First-principles data

At the DFT (PBE) level, cubic BaTiO3 (Pm-3m) shows a unit cell volume (Z = 1) of 65.32 Å³ and a volume per atom of 13.06 Å³. According to r2SCAN+U, monoclinic NbVO₄ (P2₁/c) has a unit cell volume of 133.6 Å³ and a number of formula units Z of 2. According to r2SCAN meta-GGA, tetragonal SrRuZn₂Ga (P4/mmm) has a unit cell volume (Z = 1) of 109.9 Å³. According to r2SCAN meta-GGA, CoRu4Ir4 (I4/mmm) has a unit cell volume of 244.3 Å³ and a number of formula units Z of 2. At the r2SCAN meta-GGA level, tetragonal Zr₄NiP (P4/mcc) shows a unit cell volume (Z = 2) of 222.6 Å³. According to r2SCAN meta-GGA, tetragonal ScHfIr₈ (P4/m) has a unit cell volume of 151.5 Å³ and a number of formula units Z of 1. According to r2SCAN+rVV10, hexagonal Cs₄PtCO₃ (P6̄m2) has a unit cell volume (Z = 1) of 238.2 Å³. According to DFT-LDA, cubic LiInCo₄Se₈ (F4̄3m) has a unit cell volume (Z = 4) of 1045 Å³. According to HISS, tetragonal Zn₂SnPbSb₄ (I4̄) has a unit cell volume (Z = 2) of 507.9 Å³. At the rev-vdW-DF2 level, Ni2SSe (P4mm) shows a unit cell volume (4 atoms) of 68.08 Å³ and a volume per atom of 17.02 Å³. At the r2SCAN meta-GGA level, cubic TaRhCu₄ (F4̄3m) shows a unit cell volume (24 atoms) of 301.7 Å³. According to DFT (PBEsol), monoclinic Mg₄SSeTe₂ (Cm) has a unit cell volume (16 atoms) of 456.7 Å³.